Calculated properties

At the DFT (PBEsol) level, rhombohedral SrMgIrGa [R3m] (in the unit cell of SrMgNiGa) shows a ρph(300 K) in the ab plane of 26.04 micro-ohm cm, a ρc (phonon-limited, 300 K) of 243.5 micro-ohm cm, an e-ph coupling constant of 0.668 and a mean free path le of conduction electrons at 300 K of 4.554 nm.
According to r2SCAN meta-GGA, tetragonal BaCaRh₂Ge₂ [P4mm] has a ρph(300 K) in the ab plane of 51.26 micro-ohm cm, a ρc (phonon-limited, 300 K) of 33.94 micro-ohm cm, an e-ph coupling constant of 0.285 and a mean free path le of conduction electrons at 300 K of 6.531 nm.